DFT results

Al3O6Sc [Cm] by PBEsol -> computed largest eigenvalue gap in the neighborhood of the Fermi level 4.295 eV, computed E_gap (HOMO-LUMO) 4.295 eV